{"formula": "cubic ordered Al₀.₇₅In₀.₂₅Se", "sg": "Pm3̄m", "case": "[110] axis strained uniaxially by +1.6%", "xc": "DFT-r2SCAN", "energy relative to the unstrained cell [meV/atom]": 1.090, "uniaxial stress, positive in tension [GPa]": 0.879}
{"formula": "tetragonal magnesium oxide", "sg": "P4₂/mnm", "case": "uniaxial strain ∥ [110]: -1.5%, transverse dimensions constant", "xc": "DFT-r2SCAN", "energy relative to the unstrained cell [meV/atom]": 1.943, "uniaxial stress, positive in tension [GPa]": -2.943}
{"formula": "orthorhombic zinc bismuth iodide ZnBiI", "sg": "Cmcm", "case": "[001] axis strained uniaxially by -0.8%", "xc": "r²SCAN+D3(BJ)-ATM", "energy relative to the unstrained cell [meV/atom]": 0.285, "uniaxial stress, positive in tension [GPa]": -0.323}
{"formula": "trigonal Al₂BPAs₂", "sg": "P3m1", "case": "+0.5% (0001) biaxial strain", "xc": "DFT-r2SCAN", "energy relative to the unstrained cell [meV/atom]": 0.517, "mean in-plane stress, positive in tension [GPa]": 0.885}